At the DFT-r2SCAN level, hexagonal Hf3Zr3AuSb2 (P-62m) shows an electrons per atom (filled shells, Hf 5d) of 3.1, a band centre from the Fermi level (filled shells, Hf 5d) of -1.93 eV, an electrons per atom (filled shells, Zr 4d) of 3.2, a band centre from the Fermi level (filled shells, Zr 4d) of -1.70 eV, an electrons per atom (filled shells, Au 5d) of 9.3 and a band centre from the Fermi level (filled shells, Au 5d) of -6.01 eV.